Calculated properties

When BaGa4O7 in Pmn21 is calculated with DFT-r2SCAN, the vibrational entropy (50 K) is 31 J/(mol K), the vibrational entropy (100 K) is 86 J/(mol K), the vibrational entropy (200 K) is 188 J/(mol K), the vibrational entropy (298 K) is 270 J/(mol K), the vibrational entropy (600 K) is 448 J/(mol K) and the vibrational entropy (1000 K) is 593 J/(mol K).
When HfMoSi in Pnma is calculated with DFT-r2SCAN, the vibrational entropy (50 K) is 5.4 J/(mol K), the vibrational entropy (100 K) is 22.5 J/(mol K), the vibrational entropy (200 K) is 56.1 J/(mol K), the vibrational entropy (298 K) is 81.3 J/(mol K), the vibrational entropy (600 K) is 130.5 J/(mol K) and the vibrational entropy (1000 K) is 168.0 J/(mol K).
When PSe in No. 12 is calculated with r2SCAN+rVV10, the vibrational entropy (50 K) is 12.4 J/(mol K), the vibrational entropy (100 K) is 27.8 J/(mol K), the vibrational entropy (200 K) is 51.2 J/(mol K), the vibrational entropy (298 K) is 68.0 J/(mol K), the vibrational entropy (600 K) is 100.8 J/(mol K) and the vibrational entropy (1000 K) is 125.8 J/(mol K).
When MnP-type RhAs is calculated with DFT-r2SCAN, the vibrational entropy (50 K) is 5.8 J/(mol K), the vibrational entropy (100 K) is 21.8 J/(mol K), the vibrational entropy (200 K) is 49.0 J/(mol K), the vibrational entropy (298 K) is 67.2 J/(mol K), the vibrational entropy (600 K) is 101.2 J/(mol K) and the vibrational entropy (1000 K) is 126.4 J/(mol K).
When Cd₃BeTe₄ in No. 215 is calculated with r2SCAN+rVV10, the vibrational entropy (50 K) is 68.0 J/(mol K), the vibrational entropy (100 K) is 151.2 J/(mol K), the vibrational entropy (200 K) is 264.8 J/(mol K), the vibrational entropy (298 K) is 338.4 J/(mol K), the vibrational entropy (600 K) is 473.6 J/(mol K) and the vibrational entropy (1000 K) is 574.4 J/(mol K).
When Na₃AgS₂ in No. 72 is calculated with DFT-r2SCAN, the vibrational entropy (50 K) is 27.6 J/(mol K), the vibrational entropy (100 K) is 75.6 J/(mol K), the vibrational entropy (200 K) is 154.8 J/(mol K), the vibrational entropy (298 K) is 208.8 J/(mol K), the vibrational entropy (600 K) is 310.2 J/(mol K) and the vibrational entropy (1000 K) is 385.8 J/(mol K).
When BaTb₂PdO₅ in No. 127 is calculated with DFT-r2SCAN, the vibrational entropy (50 K) is 19.8 J/(mol K), the vibrational entropy (100 K) is 68.4 J/(mol K), the vibrational entropy (200 K) is 160.2 J/(mol K), the vibrational entropy (298 K) is 229.5 J/(mol K), the vibrational entropy (600 K) is 371.7 J/(mol K) and the vibrational entropy (1000 K) is 482.4 J/(mol K).
We ran DFT-r2SCAN on Na₃Mg₂P₅O₁₆ in No. 13 and found that its vibrational entropy (50 K) is 26 J/(mol K), its vibrational entropy (100 K) is 107 J/(mol K), its vibrational entropy (200 K) is 283 J/(mol K), its vibrational entropy (298 K) is 434 J/(mol K), its vibrational entropy (600 K) is 783 J/(mol K) and its vibrational entropy (1000 K) is 1082 J/(mol K).
We ran r2SCAN+rVV10 on C₆H₄KN₃O₃S in No. 19 and found that its vibrational entropy (50 K) is 29 J/(mol K), its vibrational entropy (100 K) is 81 J/(mol K), its vibrational entropy (200 K) is 171 J/(mol K), its vibrational entropy (298 K) is 245 J/(mol K), its vibrational entropy (600 K) is 430 J/(mol K) and its vibrational entropy (1000 K) is 607 J/(mol K).
When orthorhombic LaInO₃ is calculated with DFT-r2SCAN, the vibrational entropy (50 K) is 9.5 J/(mol K), the vibrational entropy (100 K) is 34.0 J/(mol K), the vibrational entropy (200 K) is 82.0 J/(mol K), the vibrational entropy (298 K) is 120.5 J/(mol K), the vibrational entropy (600 K) is 199.5 J/(mol K) and the vibrational entropy (1000 K) is 261.0 J/(mol K).
When Y₂Te₃ in No. 70 is calculated with r2SCAN+rVV10, the vibrational entropy (50 K) is 34.5 J/(mol K), the vibrational entropy (100 K) is 90.5 J/(mol K), the vibrational entropy (200 K) is 167.0 J/(mol K), the vibrational entropy (298 K) is 214.5 J/(mol K), the vibrational entropy (600 K) is 300.5 J/(mol K) and the vibrational entropy (1000 K) is 364.0 J/(mol K).
We ran r2SCAN+U on Ca2VO3 in Immm and found that its vibrational entropy (50 K) is 2.4 J/(mol K), its vibrational entropy (100 K) is 18.6 J/(mol K), its vibrational entropy (200 K) is 67.8 J/(mol K), its vibrational entropy (298 K) is 112.8 J/(mol K), its vibrational entropy (600 K) is 206.4 J/(mol K) and its vibrational entropy (1000 K) is 280.2 J/(mol K).
We ran DFT-r2SCAN on Sc₄BiS₂ in No. 63 and found that its vibrational entropy (50 K) is 21.0 J/(mol K), its vibrational entropy (100 K) is 67.2 J/(mol K), its vibrational entropy (200 K) is 150.5 J/(mol K), its vibrational entropy (298 K) is 211.4 J/(mol K), its vibrational entropy (600 K) is 327.6 J/(mol K) and its vibrational entropy (1000 K) is 415.1 J/(mol K).
We ran DFT-r2SCAN on CdGaPS in R3m and found that its vibrational entropy (50 K) is 16.0 J/(mol K), its vibrational entropy (100 K) is 42.8 J/(mol K), its vibrational entropy (200 K) is 89.2 J/(mol K), its vibrational entropy (298 K) is 123.2 J/(mol K), its vibrational entropy (600 K) is 189.2 J/(mol K) and its vibrational entropy (1000 K) is 239.2 J/(mol K).
We ran r2SCAN+rVV10 on ordered Hg₀.₅Zn₀.₅Te in No. 8 and found that its vibrational entropy (50 K) is 22.4 J/(mol K), its vibrational entropy (100 K) is 45.6 J/(mol K), its vibrational entropy (200 K) is 76.2 J/(mol K), its vibrational entropy (298 K) is 95.2 J/(mol K), its vibrational entropy (600 K) is 129.6 J/(mol K) and its vibrational entropy (1000 K) is 155.0 J/(mol K).
We ran r2SCAN+U on AgMgCo₂F₈ in No. 38 and found that its vibrational entropy (50 K) is 22 J/(mol K), its vibrational entropy (100 K) is 80 J/(mol K), its vibrational entropy (200 K) is 203 J/(mol K), its vibrational entropy (298 K) is 299 J/(mol K), its vibrational entropy (600 K) is 492 J/(mol K) and its vibrational entropy (1000 K) is 642 J/(mol K).
When LiLuSiO₄ in No. 62 is calculated with DFT-r2SCAN, the vibrational entropy (50 K) is 8.4 J/(mol K), the vibrational entropy (100 K) is 31.5 J/(mol K), the vibrational entropy (200 K) is 82.6 J/(mol K), the vibrational entropy (298 K) is 126.7 J/(mol K), the vibrational entropy (600 K) is 226.1 J/(mol K) and the vibrational entropy (1000 K) is 309.4 J/(mol K).
We ran DFT-r2SCAN on Cu₂MgCr₄S₈ in No. 166 and found that its vibrational entropy (50 K) is 26 J/(mol K), its vibrational entropy (100 K) is 98 J/(mol K), its vibrational entropy (200 K) is 258 J/(mol K), its vibrational entropy (298 K) is 382 J/(mol K), its vibrational entropy (600 K) is 628 J/(mol K) and its vibrational entropy (1000 K) is 816 J/(mol K).
When Hf₃Pd₄Bi₂Sb₂ in No. 121 is calculated with DFT-r2SCAN, the vibrational entropy (50 K) is 56 J/(mol K), the vibrational entropy (100 K) is 166 J/(mol K), the vibrational entropy (200 K) is 328 J/(mol K), the vibrational entropy (298 K) is 431 J/(mol K), the vibrational entropy (600 K) is 619 J/(mol K) and the vibrational entropy (1000 K) is 759 J/(mol K).
We ran DFT-r2SCAN on Fe6Si2B in P-62m and found that its vibrational entropy (50 K) is 8.1 J/(mol K), its vibrational entropy (100 K) is 44.1 J/(mol K), its vibrational entropy (200 K) is 131.4 J/(mol K), its vibrational entropy (298 K) is 201.6 J/(mol K), its vibrational entropy (600 K) is 345.6 J/(mol K) and its vibrational entropy (1000 K) is 457.2 J/(mol K).
We ran DFT-r2SCAN on L10 FePt in No. 123 and found that its vibrational entropy (50 K) is 7.6 J/(mol K), its vibrational entropy (100 K) is 25.0 J/(mol K), its vibrational entropy (200 K) is 52.8 J/(mol K), its vibrational entropy (298 K) is 71.2 J/(mol K), its vibrational entropy (600 K) is 105.2 J/(mol K) and its vibrational entropy (1000 K) is 130.4 J/(mol K).
When BiFeIn2O6 in R3 is calculated with r2SCAN+U, the vibrational entropy (50 K) is 18 J/(mol K), the vibrational entropy (100 K) is 62 J/(mol K), the vibrational entropy (200 K) is 154 J/(mol K), the vibrational entropy (298 K) is 229 J/(mol K), the vibrational entropy (600 K) is 385 J/(mol K) and the vibrational entropy (1000 K) is 509 J/(mol K).
We ran r2SCAN+U on Ni₃TeO₈ in No. 3 and found that its vibrational entropy (50 K) is 6 J/(mol K), its vibrational entropy (100 K) is 34 J/(mol K), its vibrational entropy (200 K) is 113 J/(mol K), its vibrational entropy (298 K) is 191 J/(mol K), its vibrational entropy (600 K) is 366 J/(mol K) and its vibrational entropy (1000 K) is 511 J/(mol K).
We ran r2SCAN+U on Ag₅Cr₂F₁₂ in No. 12 and found that its vibrational entropy (50 K) is 86 J/(mol K), its vibrational entropy (100 K) is 215 J/(mol K), its vibrational entropy (200 K) is 428 J/(mol K), its vibrational entropy (298 K) is 583 J/(mol K), its vibrational entropy (600 K) is 891 J/(mol K) and its vibrational entropy (1000 K) is 1127 J/(mol K).